Simulation summary

Formula; Symmetry; Theory; Result
rhombohedral Pt2Ag3; R-3m, No. 166; r2SCAN+rVV10; "unit cell volume (hexagonal axes) 239.6 Å³; number of formula units Z 3"
monoclinic Li2YBiTe4; P2/m, No. 10; r2SCAN+D3(BJ)+SOC; "unit cell volume 229.9 Å³; number of atoms in the cell 8"
orthorhombic TlAgS; Pnma, No. 62; DFT (r2SCAN); "unit cell volume 291.6 Å³; number of formula units Z 4"
hexagonal Mn4FeGe3; P6322, No. 182; DFT (r2SCAN); "unit cell volume 221.8 Å³; number of atoms in the cell 16"
cubic ordered Ti3In0.5Ga0.5; Pm-3, No. 200; DFT (r2SCAN); unit cell volume (8 atoms) 137.3 Å³
tetragonal TiW5Ru3Sn; P4/nmm, No. 129; DFT (r2SCAN); unit cell volume (20 atoms) 309.8 Å³
hexagonal Pt2Zn4AlSi; P-6m2, No. 187; DFT (r2SCAN); unit cell volume (8 atoms) 121.8 Å³
tetragonal KMn5O10; I4/m, No. 87; r2SCAN+U; unit cell volume (Z = 8) 1400 Å³
tetragonal Mn4NiGa5; P4/mmm, No. 123; PET-OMat-S (machine-learned potential); "unit cell volume 132.1 Å³; number of atoms in the cell 10"
rhombohedral H2TaSbS6; R3, No. 146; PBE+D3(BJ); "unit cell volume (hexagonal axes) 525.5 Å³; number of formula units Z 3; volume per atom 17.52 Å³"
rhombohedral TaSTe; R3m, No. 160; PBE+D3(BJ); "unit cell volume (hexagonal axes) 197.4 Å³; number of formula units Z 3"
tetragonal ZnGaAlTe4; I-4, No. 82; DFT (r2SCAN); unit cell volume (Z = 2) 433.4 Å³
orthorhombic CeNiZn2; Cmcm, No. 63; DFT (r2SCAN); "unit cell volume 277.6 Å³; number of formula units Z 4; volume per atom 17.35 Å³"
orthorhombic Au3SeF2; Immm, No. 71; SevenNet-0 (machine-learned potential); unit cell volume (Z = 2) 231.4 Å³
rhombohedral Cs4HfTiCl12; R-3m, No. 166; DFT (PBE); "unit cell volume (hexagonal axes) 1793 Å³; number of formula units Z 3; volume per atom 33.21 Å³"
rhombohedral MoTiC2; R-3m, No. 166; DFT (LDA); "unit cell volume (hexagonal axes) 118.1 Å³; number of formula units Z 3; volume per atom 9.843 Å³"
triclinic CaAuF5; P-1, No. 2; SevenNet-0 (machine-learned potential); "unit cell volume 132.4 Å³; number of atoms in the cell 7"
tetragonal Ti2ReB2; P4/mbm, No. 127; r2SCAN+SOC; "unit cell volume (Z = 2) 111.2 Å³; volume per atom 11.12 Å³"
HfZrO4; Pc; vdW-DF-cx; unit cell volume (12 atoms) 138.4 Å³
cubic Hf2MoPt; Fm-3m, No. 225; DFT (r2SCAN); "unit cell volume 284.8 Å³; number of atoms in the cell 16"
tetragonal Tl2MnSnTe4; I-42m, No. 121; GAM; "unit cell volume 611.2 Å³; number of formula units Z 2; volume per atom 38.20 Å³"
Fe7Co5NiPt; Amm2; EAM (force field); "unit cell volume 320.3 Å³; number of atoms in the cell 28; volume per atom 11.44 Å³"
orthorhombic MnFe3Ni; Fmm2, No. 42; DFT (PBEsol); unit cell volume (20 atoms) 214.0 Å³
monoclinic CsRbH4N2; Pm, No. 6; PET-OMAD-S (machine-learned potential); "unit cell volume (8 atoms) 127.2 Å³; volume per atom 15.91 Å³"
orthorhombic SrNpN3; Ibam, No. 72; DFT (r2SCAN); unit cell volume (Z = 4) 297.4 Å³
HfPt3; R-3m; DFT (r2SCAN); "unit cell volume (hexagonal axes, 36 atoms) 579.2 Å³; volume per atom 16.09 Å³"
rhombohedral NiGaSi2O6; R3, No. 146; DFT (r2SCAN); "unit cell volume (hexagonal axes) 279.7 Å³; number of formula units Z 3"
orthorhombic SrCa3Pd4P4; Pmm2, No. 25; DFT (r2SCAN); "unit cell volume 245.0 Å³; number of formula units Z 1; volume per atom 20.42 Å³"
NpZrC2; R-3m; DFT (r2SCAN); unit cell volume (hexagonal axes, 12 atoms) 172.4 Å³
Pd; Fm-3m; SCAN; unit cell volume (4 atoms) 59.04 Å³
CsTl2LaCl6; R3; r2SCAN+rVV10; unit cell volume (hexagonal axes, Z = 3) 1072 Å³
tetragonal TaNbSi2As2; P4mm, No. 99; PET-OMat-S (machine-learned potential); "unit cell volume 98.26 Å³; number of formula units Z 1; volume per atom 16.38 Å³"